DFT results

- FeGe(OH)6 in P1: revTPSS magnetic moment 0.0 Bohr magnetons per atom
- Ba3CaRu2O9 in P-3m1, temperature: 300 K: DFT-r2SCAN wavenumber below which vibrational modes carry 50% of the heat current 58 cm-1, wavenumber below which vibrational modes carry 90% of the heat current 220 cm-1
- Sr4SbNTe in Cmcm, holes: r²SCAN+SOC (remark: The undoped crystal's own electrons and holes change the coefficient by 10 μV/K or more up to 10¹⁹ per cm³ at 900 K, and the second set's often at heavier doping and lower temperature too. Those values hang on the gap, and on giving electrons and holes the same relaxation time. r2SCAN usually makes a gap too narrow. HSE06 gives these bands a gap of 1.09 eV) thermopower at 600 K for a doping level of 1e+18 cm⁻³ 581 μV/K, thermopower at 600 K for a doping level of 1e+19 cm⁻³ 389 μV/K, thermopower at 600 K for a doping level of 1e+20 cm⁻³ 208 μV/K, thermopower at 600 K for a doping level of 1e+21 cm⁻³ 76 μV/K
- PdPtNi2Ge2 in P4mm: r²SCAN+SOC DOS within ~0.4 eV of EF 0.234 states/eV per atom
- Au2SiSe3 in Cmc21: DFT-r2SCAN ρ 6.792 g/cm³, nearest-neighbor distance averaged over all atoms 2.341 angstrom, length of lattice vector a 12.75 angstrom, lattice parameter b 8.250 angstrom, c lattice constant 6.126 angstrom, average nearest-neighbor distance at the 4-coordinate Au site 2.758 angstrom
- Nb21S8(100)/BaSe(100) Schottky contact: r²SCAN+rVV10 with HSE06 band edges (remark: this method failed a lab check: a barrier's change between two metals on one substrate) Schottky barrier to the conduction band 0.0970 eV, Schottky barrier to the valence band 2.57 eV
- Ti3NbFe8 in R3m: DFT-r2SCAN magnetic moment 1.2 Bohr magnetons per atom
- ZnAl2SnO6 in R3: DD-r²SCANH strong-absorption edge at α = 10 × 10⁴ cm⁻¹ 6.759 eV, reflectivity at 589 nm 7.704 %, n(589 nm) 1.768, imaginary refractive index (589 nm) 0.000, n(193 nm) 2.077, imaginary refractive index (193 nm) 0.067
- Ag2HgGeO4 in Fmm2: DFT-r2SCAN ΔEf -0.8 eV/atom
- EuMg2Al2N4 in Cm: DFT-HSE06 calculated band gap Eg 1.9 eV
- CoNi5 in P4/mmm, -1.6% [110] uniaxial strain: MACE-MPA-0 (machine-learned potential) (remark: without LO-TO splitting) highest Γ-point phonon frequency 265 cm-1
- KPF6 in R-3: DFT-r2SCAN stiffness matrix element C15 -0.8 GPa
- Ag3TaSSe3 in R3m: DFT-PBEsol orientationally averaged effective hole mass (harmonic average) 0.622 m_e, Voigt–Reuss–Hill shear modulus 12.57 GPa, VRH Young's modulus 32.55 GPa, C11 40.87 GPa, C12 15.59 GPa
- Co4Ga3Pb in R-3m: AM05 (remark: doubtful: it includes the strain energy of another functional's geometry) ΔEf -0.1 eV/atom
- BaTi2F10 in C2/c: DFT-r2SCAN density of states effective mass for electrons 8.2 m_e, effective DOS Nc (T = 300 K) 5.9e+20 cm^-3, CB1–CB2 separation 0.00 eV, hole effective mass mh* 39 m_e, hole DOS effective mass 40 m_e, hole effective density of states (Nv) at 300 K 6.3e+21 cm^-3
- CsTlO2 in R-3m: DFT-r2SCAN (remark: without LO-TO splitting) highest Γ-point phonon frequency 412 cm-1